Ti2TaSn in P42/mmc by TM (remark: doubtful: it includes the strain energy of another functional's geometry) → energy of formation -0.29 eV per atom
hexagonal Sc3IrAl3Ge2 in P-62m, #189 by DFT (r2SCAN) → energy of formation -0.96 eV per atom
rhombohedral Sc2InTe in R-3m, #166 by hybrid DFT (HSE06) → energy of formation -0.81 eV per atom
rhombohedral Au3InSnBi in R3, #146 by DFT-LDA (remark: doubtful: it includes the strain energy of another functional's geometry) → energy of formation -0.06 eV per atom
MgTiIrGa in F-43m by r²SCAN+D3(BJ)+SOC (remark: doubtful: it includes the strain energy of another functional's geometry) → energy of formation -0.66 eV per atom
cubic YB6 in Pm-3m, #221 by vdW-DF2 → energy of formation -0.41 eV per atom
monoclinic Rb3MnCl6 in P21/c, #14 by r²SCAN+U+rVV10 → energy of formation -1.86 eV per atom
trigonal CaIr2O6 in P-31m, #162 by DFT (r2SCAN) → energy of formation -1.40 eV per atom
monoclinic ordered Cd0.25Zn0.75S0.5Se0.5 in Pm, #6 by PET-MAD-S 1.6 (machine-learned potential) → energy of formation -0.90 eV per atom
Cr2N in P-31m by HSEsol → energy of formation -0.38 eV per atom [experimental value: formation enthalpy = -25.2 kcal/mol (298 K)]
trigonal NaInWF6 in P-31c, #163 by r²SCAN+U → energy of formation -2.58 eV per atom
monoclinic Na2B8O13 in P21/c, #14 by HSEsol → energy of formation -2.55 eV per atom [experimental value: formation enthalpy = -5902.8 kJ/mol, or -2.6599 eV/atom (298 K)]
K2Ru4As3P in Amm2 by DFT (PBEsol) → energy of formation -0.43 eV per atom
tetragonal Y2SnSi2 in P4/mbm, #127 by DFT (r2SCAN) → energy of formation -0.70 eV per atom
trigonal SrZnO2 in P3121, #152 by r²SCAN+D3(BJ) → energy of formation -2.33 eV per atom
orthorhombic MnGa2WO8 in Cmmm, #65 by r²SCAN+U → energy of formation -2.06 eV per atom
chalcopyrite CuGaTe2 in I-42d by DFT-LDA → energy of formation -0.25 eV per atom [experimental value: formation enthalpy = -168.2 kJ/mol]
tetragonal ordered Sr1.5Ca0.5AgSb in P-4m2, #115 by DFT (PBEsol) → energy of formation -0.69 eV per atom
orthorhombic CsPbPSe4 in Pnma, #62 by r²SCAN+rVV10 → energy of formation -0.70 eV per atom
monoclinic PbSbTe3 in P21/m, #11 by SCAN (remark: doubtful: it includes the strain energy of another functional's geometry) → energy of formation -0.14 eV per atom
CaGeB2O6 in C2/c by DFT (r2SCAN) → energy of formation -2.50 eV per atom
monoclinic Y6Te2S in P21/c, #14 by DFT (r2SCAN) → energy of formation -1.17 eV per atom
triclinic NaLaRu2O8 in P1, #1 by DFT (r2SCAN) → energy of formation -1.69 eV per atom
rhombohedral CaZnPH in R-3m, #166 by DFT (PBEsol) → energy of formation -0.73 eV per atom
orthorhombic Fe6Ni3SiGe2 in Imm2, #44 by DFT (PBEsol) → energy of formation -0.21 eV per atom
cubic LuPd2 in Fd-3m, #227 by DFT (r2SCAN) → energy of formation -0.81 eV per atom
orthorhombic CrRu2ZnGa in Pmmn, #59, superlattice period 2 + 2 by DFT (r2SCAN) → energy of formation -0.09 eV per atom
tetragonal W3As4 in I4/mmm, #139 by hybrid DFT (HSE06) → energy of formation 0.18 eV per atom
trigonal CsPaPt2Sb2 in P-3m1, #164 by r²SCAN+rVV10 → energy of formation -0.83 eV per atom
tetragonal Co2Rh3Al3 in P4/mmm, #123 by hybrid DFT (HSE06) → energy of formation -0.88 eV per atom
BaNiCu2 in R-3m by DFT (r2SCAN) → energy of formation 0.01 eV per atom
hexagonal SrNiO3 in P63mc, #186 by r²SCAN+U → energy of formation -1.85 eV per atom